According to r2SCAN, NaSbTeO6 in P-31c, #163 has a BTE-calculated LTC along the a axis at 300 K using r2SCAN of 17.75 W/(m K), a lattice thermal conductivity along the b axis at 300 K (BTE, r2SCAN) of 17.75 W/(m K), a κ_L along c at 300 K (r2SCAN-BTE) of 1.88 W/(m K), a phonon mean free path at 50% cumulative lattice thermal conductivity at 300 K (BTE, r2SCAN) of 52.9 nm, an isotope-pure κ_ph at T = 300 K, averaged over directions (BTE, r2SCAN) of 12.65 W/(m K) and a four-phonon contribution to the total scattering rate of heat-carrying phonons at 300 K (BTE, r2SCAN) of 12.3 %.

At the r2SCAN+rVV10 level, GeV3OS4 in P2/m, #10 shows a crystallographic density D_x of 4.10 g/cm³, an energy above the convex hull of competing phases of 113 meV/atom, an E_coh of 5.03 eV/atom and a total density of states (TDOS) at E_F of 0.23 per eV per atom.